With r2SCAN meta-GGA, we obtain for La3NbO7 (space group Pnma) a lattice vibrational free energy at 50 K of 55 meV/atom, a lattice vibrational free energy at 100 K of 52 meV/atom, a lattice vibrational free energy at 200 K of 40 meV/atom, a lattice vibrational free energy at 298 K of 20 meV/atom, a lattice vibrational free energy at 600 K of -82 meV/atom and a lattice vibrational free energy at 1000 K of -273 meV/atom.
With r2SCAN+rVV10 with HSE06 band edges, we obtain for ZrN(100)/WSe2 monolayer (remark: this method failed a lab check: a barrier's change between two contacts, against spectra) an electron injection barrier of 0.238 eV and a hole injection barrier of 1.512 eV.
Calculations on ScZrN2 (space group R-3m) with r2SCAN meta-GGA yield a V/N of 11.7 Å^3/atom.
Calculations on cesium cadmium tin telluride (Cs2Cd2SnTe4) (space group C2/m, no. 12) with HSE06 hybrid DFT yield a theoretical minimum direct band gap of 1.82 eV, a theoretical E_g (with SOC) of 1.44 eV and a theoretical smallest same-k valence-to-conduction gap with SOC of 1.78 eV.
With r2SCAN+rVV10, we obtain for barium manganese uranium telluride (Ba2MnUTe6) (space group I4/m, no. 87) a Mn local moment of 4.00 μB and a U local moment of 1.83 μB.
With r2SCAN with spin–orbit coupling, we obtain for La4YN5 (space group I4) (remark: The undoped crystal's own electrons and holes change the coefficient by 10 μV/K or more up to 10¹⁹ per cm³ at 600 K and up to 10²⁰ at 900 K, and the second set's often at heavier doping and lower temperature too. Those values, of which some even have their sign reversed, hang on the gap, and on giving electrons and holes the same relaxation time. r2SCAN usually makes a gap too narrow. HSE06 gives these bands a gap of 0.92 eV) a Seebeck coefficient S of the undoped material at room temperature of -362 μV K⁻¹, a Seebeck coefficient S of the undoped material at 600 K of -191 μV K⁻¹ and a Seebeck coefficient S of the undoped material at 900 K of -138 μV K⁻¹.
With r2SCAN meta-GGA, we obtain for Sc3NiZn8 intermetallic (space group R3m, no. 160) a main component V_zz of the EFG tensor at Ni of 0.51 ×10²¹ V/m², a quadrupole asymmetry parameter for nickel of 0.00, a size of the Ni NMR quadrupolar coupling C_Q of 2.01 MHz and a highest-frequency Ni NQR line of 1.01 MHz.
Calculations on lithium titanium oxide (Li11Ti5O16) (space group P-1, no. 2) with r2SCAN meta-GGA yield a density of 3.37 g cm⁻³, an energy relative to competing phases of 30 meV/atom and an energy of cohesion of 5.45 eV per atom.